DFT results

Calculations on CoGaSe3 (cobalt gallium selenide) (Pmn21, #31) (spin polarization neglected) with r2SCAN+rVV10 yield a density of 5.71 g/cm³ and a cohesive energy of 3.71 eV/atom. With r2SCAN+rVV10, we obtain for a-LaAlOxNy (La:Al = 52:48, O:N = 82:18) (remark: a learned potential made the glass) a density of 5.020 g/cm³, a Young's modulus of 95.681 GPa, a mean coordination of the cations of 5.369, a mean bond length of 2.253 Å and a formation energy of -3.107 eV/atom. With r2SCAN meta-GGA, we obtain for Mg3MnTe4 (magnesium manganese telluride) (P-4m2, #115) a density of 3.99 g/cm³, an energy above competing phases of 8 meV/atom and a cohesive energy of 3.12 eV/atom. With r2SCAN meta-GGA, we obtain for intermetallic ThSc2 (R-3m, #166) a density of 6.58 g/cm³, an energy above competing phases of 31 meV/atom, a cohesive energy of 4.63 eV/atom and a states at Fermi level of 1.34 per eV per atom. With r2SCAN+rVV10, we obtain for a-Ge36Sb28Te36 (remark: a learned potential made the glass) a density of 5.690 g/cm³, a Young's modulus of 31.537 GPa, a mean coordination of 3.097, a mean bond length of 2.722 Å and a formation energy of 0.088 eV/atom. With r2SCAN meta-GGA, we obtain for K2Li2TiO4 (P21/c) a density of 2.65 g/cm³, an energy above competing phases of 18 meV/atom and a cohesive energy of 4.75 eV/atom. With r2SCAN meta-GGA, we obtain for NaBa3RhO6 (R-3c) a density of 6.00 g/cm³. With r2SCAN meta-GGA, we obtain for FeWN2 (iron tungsten nitride) (P63/mmc, #194) a density of 11.32 g/cm³, an energy above competing phases of -10 meV/atom and a cohesive energy of 5.96 eV/atom. Calculations on TmCoGe2 (thulium cobalt germanide) (Cmcm, #63) with r2SCAN meta-GGA yield a density of 9.09 g/cm³. Calculations on ScAlO3 (scandium orthoaluminate) (R3m, #160) with r2SCAN meta-GGA yield a density of 3.84 g/cm³, an energy above competing phases of 49 meV/atom and a cohesive energy of 6.76 eV/atom. Experiment gives ScAlO3 (perovskite, Pnma) a density of 4.28 g/cm³. With r2SCAN+rVV10, we obtain for LaGa2P3 (lanthanum gallium phosphide) (Amm2, #38) (spin polarization neglected) a density of 4.51 g/cm³, a cohesive energy of 4.33 eV/atom and a states at Fermi level of 0.06 per eV per atom. Calculations on Cd4S3 (R-3m) with r2SCAN meta-GGA yield a density of 6.060 g/cm³, a mean distance to the nearest neighbour of 2.721 Å, a lattice constant a of 3.810 Å, a lattice constant c of 35.70 Å and a mean distance from the Cd site to its first shell of neighbours of 2.723 Å. With r2SCAN meta-GGA, we obtain for Zr2VAl3 (R-3m) a density of 4.86 g/cm³, an energy above competing phases of -43 meV/atom, a cohesive energy of 5.00 eV/atom and a states at Fermi level of 0.22 per eV per atom. Calculations on intermetallic Fe3Ga2 (R-3m, #166) with r2SCAN meta-GGA yield a density of 7.44 g/cm³, an energy above competing phases of 64 meV/atom, a cohesive energy of 3.99 eV/atom and a states at Fermi level of 0.48 per eV per atom. With r2SCAN meta-GGA, we obtain for URhSi2 (Pnma) a density of 9.50 g/cm³, an energy above competing phases of -32 meV/atom, a cohesive energy of 5.86 eV/atom and a states at Fermi level of 0.22 per eV per atom. With r2SCAN meta-GGA, we obtain for intermetallic LaGaAl (P3m1, #156) a density of 5.26 g/cm³, an energy above competing phases of 28 meV/atom, a cohesive energy of 4.12 eV/atom and a states at Fermi level of 0.52 per eV per atom. With r2SCAN+rVV10, we obtain for γ-caesium lead triiodide (Pnma, #62) a density of 5.12 g/cm³, an energy above competing phases of 26 meV/atom and a cohesive energy of 2.82 eV/atom. Calculations on CoInF7 (Pnma) with r2SCAN+U+rVV10 yield a density of 4.40 g/cm³ and an energy above competing phases of 16 meV/atom. With r2SCAN meta-GGA, we obtain for amorphous Co63Fe11Y12Zr14 alloy (remark: a learned potential made the glass) a density of 7.48 g/cm³. With r2SCAN meta-GGA, we obtain for Mo3C2 (molybdenum carbide) (P4/mbm, #127) a density of 9.397 g/cm³, a mean distance to the nearest neighbour of 2.247 Å, a lattice constant a of 6.112 Å, a lattice constant c of 2.951 Å and a mean distance from the C site to its first shell of neighbours of 2.233 Å. With r2SCAN meta-GGA, we obtain for CeCd (P4/mmm) a density of 7.16 g/cm³. With r2SCAN meta-GGA, we obtain for Zr9V4S (zirconium vanadium sulfide) (Cmcm, #63) a density of 6.30 g/cm³. Calculations on Fe2Rh5Ge (iron rhodium germanide) (Pbam, #55) with r2SCAN meta-GGA yield a density of 10.66 g/cm³, an energy above competing phases of -2 meV/atom, a cohesive energy of 5.35 eV/atom and a states at Fermi level of 0.41 per eV per atom. Calculations on ordered Hf0.25Ti0.75N (R-3m, #166) with r2SCAN meta-GGA yield a density of 7.82 g/cm³, a cohesive energy of 6.85 eV/atom and a states at Fermi level of 0.392 per eV per atom. With r2SCAN meta-GGA, we obtain for MgSi10B2O24 (Cm, #8) a density of 1.72 g/cm³, an energy above competing phases of 83 meV/atom and a cohesive energy of 6.37 eV/atom. With r2SCAN meta-GGA, we obtain for intermetallic MnAl2Sn (P-1, #2) a density of 4.86 g/cm³, an energy above competing phases of 50 meV/atom, a cohesive energy of 3.57 eV/atom and a states at Fermi level of 0.38 per eV per atom. Calculations on amorphous Ta75Ti25 oxide with r2SCAN+rVV10 (remark: a learned potential made the glass) yield a density of 6.88 g/cm³. With r2SCAN meta-GGA, we obtain for amorphous Cu23Si19W24Zr34 alloy (remark: a learned potential made the glass) a density of 9.299 g/cm³, a mean coordination of 12.037, a mean bond length of 2.881 Å and a formation energy of -0.134 eV/atom. Calculations on K3ScV2O8 (P-3m1) with r2SCAN meta-GGA yield a density of 3.06 g/cm³, an energy above competing phases of -32 meV/atom and a cohesive energy of 5.55 eV/atom. With r2SCAN+rVV10, we obtain for Sr2PdHO2 (Immm, #71) a density of 6.03 g/cm³, an energy above competing phases of 105 meV/atom, a cohesive energy of 4.69 eV/atom and a states at Fermi level of 0.08 per eV per atom. Calculations on tetragonal arsenic anhydride with r2SCAN+rVV10 yield a density of 4.49 g/cm³, an energy above competing phases of -154 meV/atom and a cohesive energy of 4.17 eV/atom. Measurements on As2O5 (P212121) find a cohesive energy of 4.32 eV per atom. Measurements on As2O5 (phase not stated) find a density of 4.32 g/cm³ (amorphous powder). With r2SCAN+U, we obtain for LiV2F6 (lithium vanadium fluoride) (P321, #150) a density of 3.68 g/cm³ and an energy above competing phases of 17 meV/atom.